Calculated properties

alpha-quartz SiO2 (P3221) by MACE-MPA-0 (machine-learned potential) => unit cell volume 120.4 Å³, number of atoms in the cell 9
tetragonal Al₃Cu₁₂Ge (No. 123) by r²SCAN => unit cell volume (Z = 1) 194.2 Å³
tetragonal Cu₄Ni (No. 87) by EAM (force field) => unit cell volume (10 atoms) 117.6 Å³, volume per atom 11.76 Å³
orthorhombic Al₅Au₃Y₂ (No. 72) by r²SCAN => volume of the conventional unit cell 774.4 Å³, number of atoms in the cell 40, volume per atom 19.36 Å³
hexagonal MoSeTe (No. 186) by DFT-LDA => conventional cell volume (6 atoms) 129.5 Å³
CaCe2PN5 (I4/mcm) by r²SCAN => unit cell volume 468.4 Å³, number of atoms in the cell 36
orthorhombic Zn₄Se₃Te (No. 25) by r2SCAN+D3(BJ) => cell volume 189.7 Å³, number of formula units Z 1
hexagonal AlCrMoC (No. 186) by MACE-MPA-0 (machine-learned potential) => cell volume (Z = 2) 97.26 Å³
rhombohedral CdTiO₃ (cadmium metatitanate) (No. 161) by MACE-MPA-0 (machine-learned potential) => volume of the unit cell (hexagonal axes, 30 atoms) 352.6 Å³, volume per atom 11.75 Å³
Cr3Si-type triniobium aluminide by r²SCAN => unit-cell volume (Z = 2) 139.3 Å³
cubic AuCa (No. 221) by r²SCAN => unit cell volume (2 atoms) 46.88 Å³
monoclinic ordered Hf₀.₅Ti₀.₅Si (No. 11) by PET-MAD-S 1.6 (machine-learned potential) => unit-cell volume 127.4 Å³, number of atoms in the cell 8
triclinic C₁₀H₁₆N₂O₈ (No. 2) by r2SCAN+rVV10 => cell volume V (Z = 1) 298.4 Å³, volume per atom 8.290 Å³
NbCrPt5 (Immm) by r²SCAN => cell volume 852.9 Å³, number of formula units Z 8, volume per atom 15.23 Å³
corundum-type dititanium trioxide by MACE-MPA-0 (machine-learned potential) => unit-cell volume (hexagonal axes) 316.8 Å³, number of atoms in the cell 30
cubic LiMgN (lithium magnesium nitride) (No. 216) by r²SCAN => volume of the conventional unit cell 121.7 Å³, number of formula units Z 4, volume per atom 10.14 Å³